Computed values

According to DFT (LDA), AlB2-type TiB2 (P6/mmm) has a volume of the unit cell (Z = 1) of 24.78 Å³.
At the r2SCAN+U level, AgCd2PuO6 (R3) shows a unit-cell volume (hexagonal axes, Z = 3) of 419.7 Å³.
According to DFT-PBEsol, MgPd3Cu2 (P-3m1) has a cell volume of 81.65 Å³ and a number of atoms in the cell of 6.
At the PET-OMATPES (a learned potential that was trained on r2SCAN), at its own relaxed structure and not DFT's level, siderite (FeCO3) (R-3c) shows a cell volume (hexagonal axes) of 287.4 Å³, a number of atoms in the cell of 30 and a volume per atom of 9.580 Å³.
According to TM, Rb2SeCl6 (Fm-3m) has a unit-cell volume (Z = 4) of 965.4 Å³ and a volume per atom of 26.82 Å³.
According to TPSS, LuCoH6 (R-3m) (remark: doubtful: the cell may not be fully relaxed) has a volume of the unit cell (hexagonal axes, 24 atoms) of 153.9 Å³.
At the DFT-r2SCAN level, ZnAu2F8 (P21/c) shows a cell volume V of 308.2 Å³, a number of formula units Z of 2 and a volume per atom of 14.01 Å³.
At the r2SCAN+rVV10 level, YPI (C2/m) shows a unit cell volume (Z = 4) of 377.2 Å³.
According to r2SCAN+rVV10, Y8Sn3AsTe4 (R-3m) has a cell volume (hexagonal axes, Z = 3) of 1395 Å³.
According to DFT-r2SCAN, Ag2CuAl5 (Cmmm) has a cell volume V of 249.9 Å³, a number of formula units Z of 2 and a volume per atom of 15.62 Å³.
According to MACE-MPA-0 (machine-learned potential), ZnAl2O4 spinel (Fd-3m) has a unit cell volume of 547.0 Å³ and a number of atoms in the cell of 56.
According to DFT (LDA), wurtzite MgS has a cell volume (Z = 2) of 89.47 Å³.
At the DFT-PBE level, ScB3O6 (C2) shows a unit cell volume (20 atoms) of 238.3 Å³.
At the SevenNet-l3i5 (machine-learned potential) level, GaAlO3 (Cm) shows a cell volume (20 atoms) of 205.9 Å³.
According to DFT (LDA), LaPd2 (Fd-3m) has a unit cell volume of 451.9 Å³ and a number of formula units Z of 8.
According to SevenNet-l3i5 (machine-learned potential), MnZn12 (Im-3) has a unit cell volume (26 atoms) of 397.3 Å³ and a volume per atom of 15.28 Å³.
At the r2SCAN+rVV10 level, BaGaSi (P-6m2) shows a volume of the unit cell (3 atoms) of 79.17 Å³.
At the DFT-r2SCAN level, Sc4AlSeS2 (P2/m) shows a unit cell volume (Z = 1) of 155.8 Å³ and a volume per atom of 19.47 Å³.
According to vdW-DF-C09, SnZnS2 (P4/mmm) has a conventional cell volume of 80.68 Å³ and a number of atoms in the cell of 4.
According to MACE-MPA-0 (machine-learned potential), Ag4CuIn3 (P3m1) has a unit-cell volume of 158.2 Å³ and a number of atoms in the cell of 8.
At the DFT-r2SCAN level, Co2Ni5Ga4Sb4 (R-3m) shows a unit cell volume (hexagonal axes, 45 atoms) of 679.5 Å³.
At the r2SCAN+rVV10 level, BiAuCl6 (P-1) shows a unit cell volume of 846.1 Å³ and a number of atoms in the cell of 32.
At the DFT-r2SCAN level, TlCa2BiO6 (P21/c) shows a cell volume of 275.0 Å³ and a number of formula units Z of 2.
According to DFT-r2SCAN, SrMgRhZn (R3m) has a conventional cell volume (hexagonal axes) of 287.6 Å³ and a number of atoms in the cell of 12.